First-principles data

Formula	Space group	System	Functional	Result
BiSc4Sb2	I-42d, tetragonal	121Sb Mössbauer effect	DFT-r2SCAN	antimony isomer shift referenced to InSb 1.60 mm/s; electric quadrupole interaction parameter eQV_zz for antimony -1.78 mm/s; Vzz at the Sb nucleus 4.05 ×10²¹ V/m²; EFG asymmetry parameter η at the Sb site 0.53
NbZr2Mg	C2/m, monoclinic	-	DFT-r2SCAN	mean Bader basin volume V_Bader of Mg 12.3 Å3; mean Bader basin volume V_Bader of Zr 26.1 Å3; mean Bader basin volume V_Bader of Nb 22.4 Å3
Y2ZnTiO6	P21/c	electrons	r2SCAN + spin-orbit coupling	thermopower S with 1e+18 carriers/cm³ at 900 K -793 μV K⁻¹; thermopower S with 1e+19 carriers/cm³ at 900 K -594 μV K⁻¹; thermopower S with 1e+20 carriers/cm³ at 900 K -397 μV K⁻¹; thermopower S with 1e+21 carriers/cm³ at 900 K -210 μV K⁻¹
3R β-CuSCN	R3m	S vacancy, in equilibrium with the phases into which the crystal would decompose	r2SCAN with HSE06 band edges	energy of defect formation with the Fermi level at the gap centre 0.75 eV
t-zirconium dioxide	-	hydrogen at an interstitial site (H(i))	r2SCAN with HSE06 band edges	transition level ε(+1/-1) measured from the VBM 4.00 eV; transition level ε(+1/-1) measured down from the CBM 1.70 eV
Co2YGe2	I4/mmm, tetragonal	-	DFT-r2SCAN	root mean square atomic displacement (Y, ∥ c, 298 K) 0.087 angstrom; rms thermal displacement of Y atoms normal to the c axis at 298 K 0.072 angstrom; root mean square atomic displacement (Co, ∥ c, 298 K) 0.076 angstrom; rms thermal displacement of Co atoms normal to the c axis at 298 K 0.070 angstrom; root mean square atomic displacement (Ge, ∥ c, 298 K) 0.072 angstrom; rms thermal displacement of Ge atoms normal to the c axis at 298 K 0.069 angstrom
tetragonal BaTiO3(100) with a trigonal BaMg2Sb2(0001) overlayer, fit 2	-	-	r2SCAN+rVV10	interfacial work of separation 1.33 J/m^2; d_min (film–substrate) 2.04 angstrom; interfacial dipole energy -0.197 eV
MgB9N	R-3m	Li on Mg's site	r2SCAN, against HSE06's band edges	energy of the defect's acceptor level (E_VBM = 0) 0.09 eV; trap depth of the deepest defect level, relative to the nearest band edge 0.09 eV